Task: estimate the DFT (r2SCAN) result for Rh4Ni2Sc2C [I4/mmm, No. 139] (remark: metallic, and in good metals electrons carry most of the heat).
Answer: bulk over shear modulus 2.36, longitudinal sound speed 6.02 km/s, transverse sound speed 3.13 km/s, mean sound speed 3.51 km/s, Debye temperature 442 K and minimum lattice thermal conductivity 1.2 W/(m K)

Q: What does DFT (r2SCAN) give for Rh2InSn2 [Pmmn] (remark: metallic, and in good metals electrons carry most of the heat)?
A: The bulk over shear modulus is 3.00, the longitudinal sound speed is 4.37 km/s, the transverse sound speed is 2.10 km/s, the mean sound speed is 2.36 km/s, the Debye temperature is 261 K and the minimum lattice thermal conductivity is 0.66 W/(m K).

Task: estimate the r2SCAN+rVV10 result for C20H24N2O10 [P-1, No. 2].
Answer: bulk over shear modulus 2.53, longitudinal sound speed 4.85 km/s, transverse sound speed 2.47 km/s, mean sound speed 2.76 km/s, Debye temperature 407 K and minimum lattice thermal conductivity 1.3 W/(m K)

Task: estimate the DFT (r2SCAN) result for GaMg2PN4 [Pmn2_1, No. 31].
Answer: bulk over shear modulus 1.89, longitudinal sound speed 8.66 km/s, transverse sound speed 4.83 km/s, mean sound speed 5.37 km/s, Debye temperature 720 K and minimum lattice thermal conductivity 2.1 W/(m K)

Q: What does DFT (r2SCAN) give for RhMoTi2 [P4/mmm, No. 123] (remark: metallic, and in good metals electrons carry most of the heat)?
A: The bulk over shear modulus is 3.49, the longitudinal sound speed is 5.78 km/s, the transverse sound speed is 2.63 km/s, the mean sound speed is 2.97 km/s, the Debye temperature is 357 K and the minimum lattice thermal conductivity is 1.0 W/(m K).

Q: What does DFT (r2SCAN) give for Ni4La2GeAs3 [P-4m2, No. 115] (remark: metallic, and in good metals electrons carry most of the heat)?
A: The bulk over shear modulus is 2.13, the longitudinal sound speed is 5.04 km/s, the transverse sound speed is 2.70 km/s, the mean sound speed is 3.02 km/s, the Debye temperature is 350 K and the minimum lattice thermal conductivity is 0.88 W/(m K).

Q: What does DFT (r2SCAN) give for Sn3Ca2O8 [C2/m, No. 12]?
A: The bulk over shear modulus is 2.37, the longitudinal sound speed is 6.05 km/s, the transverse sound speed is 3.14 km/s, the mean sound speed is 3.52 km/s, the Debye temperature is 436 K and the minimum lattice thermal conductivity is 1.2 W/(m K).

Q: What does r2SCAN+rVV10 give for CdAg2GeTe2Se2 [Fmm2, No. 42]?
A: The bulk over shear modulus is 3.84, the longitudinal sound speed is 3.33 km/s, the transverse sound speed is 1.46 km/s, the mean sound speed is 1.65 km/s, the Debye temperature is 161 K and the minimum lattice thermal conductivity is 0.37 W/(m K).